DFT results

| formula | space group | case | functional | remark | result | measured |
|---|---|---|---|---|---|---|
| orthorhombic Hf$_{4}$IrPt$_{3}$ | Pmm2 | - | r2SCAN | - | DOS(E$_{F}$) (with SOC) 0.58 per eV per atom; cohesion energy calculated with SO coupling 6.91 eV per atom | - |
| triclinic AgZnSi$_{3}$AsP$_{4}$ | P1 | - | HSE06 | - | theoretical VBM–CBM gap 1.7 eV | - |
| orthorhombic Mg$_{2}$Zn$_{3}$Se$_{4}$Te | Imm2 | under 6 GPa | AK13 | - | theoretical smallest valence-to-conduction band gap at the same k-point 3.185 eV | - |
| rock-salt rubidium fluoride | Fm$\bar{3}$m | with r2SCAN cell and atomic positions | G0W0@r²SCAN | - | theoretical VBM–CBM gap 9.7 eV | band gap = 10.3 eV (NaCl structure) |
| rhombohedral Li$_{6}$WO$_{6}$ | R$\bar{3}$ | - | r²SCAN shifted to the HSE06 gap | - | refractive index extrapolated to infinite wavelength 1.89; high-frequency dielectric constant ε$_{∞}$ 3.59; refractive index at 589 nm 1.94; double refraction at long wavelengths 0.000; Δn at 589 nm 0.001; Abbe number 28 | - |
| orthorhombic SrV$_{3}$O$_{7}$ | Pmmn | - | PBEsol+DMFT at 600 K | - | magnetic-ion share of the DMFT DOS at the gap edge where that share is smaller (0 if gapless or if a wide band sets the gap) 81 % | - |
| trigonal CuReO$_{4}$ (copper(I) perrhenate) | P3$_{1}$21 | - | r²SCAN+U | - | cell volume per atom 17 A^3/atom | - |
| trigonal Ba$_{3}$CeNp$_{2}$O$_{9}$ | P$\bar{3}$m1 | - | r²SCAN+U | - | average Bader volume of Ba 25.6 Å3; average Bader volume of Ce 15.1 Å3; average Bader volume of Np 15.8 Å3; average Bader volume of O 15.5 Å3 | - |
| cubic Gd$_{3}$ScO | Pm$\bar{3}$m | - | r2SCAN | - | orbital-resolved DOS at E$_{F}$ for Gd 5d (eV⁻¹ per Gd atom) 0.91; orbital-resolved DOS at E$_{F}$ for Gd 4f (eV⁻¹ per Gd atom) 0.053; orbital-resolved DOS at E$_{F}$ for Sc 3d (eV⁻¹ per Sc atom) 1.33; orbital-resolved DOS at E$_{F}$ for O 2p (eV⁻¹ per O atom) 0.053 | - |
| SbP3Se9 | Cc | - | r²SCAN+rVV10 | - | energy above hull (E$_{hull}$) 104 meV/atom; crystal binding energy relative to isolated atoms 2.92 eV per atom; crystallographic density D$_{x}$ 3.95 g/cc; ΔE$_{f}$ with SOC -0.013 eV per atom | - |
| amorphous HfO2 | - | Au on Hf's site, mean over sites | HSE06 | this method missed its lab check; a learned potential made the glass | vertical transition level (0 → -1) relative to the valence band maximum 2.41 eV; vertical CTL (0 → -1) depth from the CBM 3.22 eV; vertical transition level (-1 → -2) relative to the valence band maximum 4.52 eV; vertical CTL (-1 → -2) depth from the CBM 1.10 eV; vertical transition level (-2 → -1) relative to the valence band maximum 1.50 eV; vertical CTL (-2 → -1) depth from the CBM 4.12 eV | - |
| orthorhombic Sr$_{2}$YCo$_{2}$GaO$_{7}$ | Ima2 | - | r²SCAN+U | - | V$_{zz}$(Sr) -3.71 ×10²¹ V/m²; EFG asymmetry parameter η at the Sr site 0.98; magnitude of the Sr quadrupole coupling constant 27.3 MHz; position of the highest-frequency peak in the strontium NQR spectrum 4.18 MHz; V$_{zz}$(Y) -3.94 ×10²¹ V/m²; EFG asymmetry parameter η at the Y site 0.27 | - |
| dysprosium platinum germanide (DyPt2Ge2) | P4/nmm | - | r2SCAN | metallic, and in good metals electrons carry most of the heat | K/G 7.84; v$_{l}$ 3.66 km s⁻¹; transverse sound velocity 1.21 km s⁻¹; mean acoustic wave velocity 1.38 km s⁻¹; Debye temp. 155 K; κ$_{min}$ 0.49 W/(m·K) | - |
| orthorhombic AlNbO$_{4}$ (aluminum orthoniobate) | Pnc2 | - | r2SCAN | - | stiffness matrix element C$_{11}$ 405 GPa; stiffness matrix element C$_{12}$ 167 GPa; stiffness matrix element C$_{13}$ 96.0 GPa; stiffness matrix element C$_{22}$ 383 GPa; stiffness matrix element C$_{23}$ 165 GPa; stiffness matrix element C$_{33}$ 291 GPa | - |
| tetragonal Y$_{4}$Ir$_{3}$Ga$_{16}$ | P4/mmm | - | r2SCAN | - | worst-axis ρ$_{0λ}$ 78.3 ×10⁻¹⁶ Ω m² | - |
| monoclinic FeP$_{2}$O$_{7}$ | P2$_{1}$ | - | HSE06 | - | high-frequency dielectric constant ε$_{∞}$ 6.44; refr. index 2.54; refractive index anisotropy (Δn) 0.966; sub-gap reflectivity R 0.189; electronic part of the polarisability (α$_{el}$) 20.9 Å³ per formula unit | - |